crystal, symmetry, functional, remark, net moment [μB/formula unit]
Li2ZnIn2, "R-3m, #166", DFT (r2SCAN), -, 0.00
CaCu4Ga, "P-6m2, #187", DFT-PBE, -, 0.00
Mg2CdZnSe4, I-4, DFT (r2SCAN), -, 0.00
MoGeO4, P-421m, TASK, other calculations of this phase find no net moment, 2.00
V2SeTe3, "P-3m1, #164", PBE+D3(BJ), another spin order may be lower, 1.70
Ba3Sc4O9, "R-3, #148", hybrid DFT (HSE06), -, 0.00
Tb2Cr2C3, "C2/m, #12", DFT (r2SCAN), 4f moments left out, 0.00
Nb2Mo2C3, "C2/m, #12", DFT (r2SCAN), -, 0.00